First-principles data

At the DFT-r2SCAN level, Sr3DyRhO6 (R-3c) shows a u_rms of O along c at 298 K of 0.074 angstrom and a u_rms of O perpendicular to c at 298 K of 0.085 angstrom.